Simulation summary

Within r2SCAN, V2MnAl [Immm] is found to have a DOS at the Fermi level of 0.85 per eV per atom.
Ca3MgGa [Pm-3m] was studied in r2SCAN, where its DOS at the Fermi level equals 0.64 per eV per atom.